Computed values

Within DFT (r2SCAN), Ac2CeRb2O6 [C2/m] is found to have a mean Bader basin volume (Rb) of 27.8 Å³, a mean Bader basin volume (Ce) of 16.6 Å³, a mean Bader basin volume (Ac) of 23.5 Å³ and a mean Bader basin volume (O) of 18.6 Å³.
AgBiC2O6 [C2/c] was studied in DFT (r2SCAN), where its mean Bader basin volume (Ag) equals 21.6 Å³, its mean Bader basin volume (Bi) equals 17.1 Å³, its mean Bader basin volume (C) equals 3.1 Å³ and its mean Bader basin volume (O) equals 14.4 Å³.
Y2Ni [Cmc21] was studied in DFT (r2SCAN), where its mean Bader basin volume (Y) equals 21.2 Å³ and its mean Bader basin volume (Ni) equals 31.0 Å³.
BaTi4Se8 [R-3m] was studied in r2SCAN+rVV10, where its mean Bader basin volume (Ba) equals 30.1 Å³, its mean Bader basin volume (Ti) equals 9.8 Å³ and its mean Bader basin volume (Se) equals 32.8 Å³.
TiPd14Sn [P4/mmm] was studied in DFT (r2SCAN), where its mean Bader basin volume (Ti) equals 9.5 Å³, its mean Bader basin volume (Pd) equals 15.6 Å³ and its mean Bader basin volume (Sn) equals 14.6 Å³.
Al2AuRh [P4/mmm] was studied in DFT (r2SCAN), where its mean Bader basin volume (Rh) equals 22.8 Å³, its mean Bader basin volume (Au) equals 23.7 Å³ and its mean Bader basin volume (Al) equals 6.0 Å³.
PtMgSr [P4/nmm] was studied in DFT (r2SCAN), where its mean Bader basin volume (Sr) equals 21.1 Å³, its mean Bader basin volume (Mg) equals 7.0 Å³ and its mean Bader basin volume (Pt) equals 45.4 Å³.
Ba2Te3O10 [C2/m] was studied in DFT (r2SCAN), where its mean Bader basin volume (Ba) equals 24.0 Å³, its mean Bader basin volume (Te) equals 10.5 Å³ and its mean Bader basin volume (O) equals 14.5 Å³.
Y2AgSn3 [Fmmm] was studied in DFT (r2SCAN), where its mean Bader basin volume (Y) equals 17.9 Å³, its mean Bader basin volume (Ag) equals 23.9 Å³ and its mean Bader basin volume (Sn) equals 29.8 Å³.
Within r2SCAN+U, TiUBiO6 [P-31c] is found to have a mean Bader basin volume (Bi) of 18.2 Å³, a mean Bader basin volume (U) of 15.6 Å³, a mean Bader basin volume (Ti) of 6.9 Å³ and a mean Bader basin volume (O) of 14.2 Å³.
Within r2SCAN+U, CrBaRbO4 [Pnma] is found to have a mean Bader basin volume (Rb) of 24.0 Å³, a mean Bader basin volume (Ba) of 23.9 Å³, a mean Bader basin volume (Cr) of 7.5 Å³ and a mean Bader basin volume (O) of 16.4 Å³.
Within DFT (r2SCAN), Ag3O4 [P21/c] is found to have a mean Bader basin volume (Ag) of 14.7 Å³ and a mean Bader basin volume (O) of 11.8 Å³.